Simulation summary

DFT (r2SCAN) predicts that GdVO4 (space group I41/amd) has a root-mean-square displacement of Gd along one axis at 0 K of 0.031 Å, a root-mean-square displacement of V along one axis at 0 K of 0.037 Å and a root-mean-square displacement of O along one axis at 0 K of 0.061 Å.